DFT results

With PET-MAD-S 1.6 (machine-learned potential), we obtain for HfTiZr2Ta4Ge4 (P4mm) a conventional cell volume of 218.3 Å³, a number of atoms in the cell of 12 and a volume per atom of 18.19 Å³.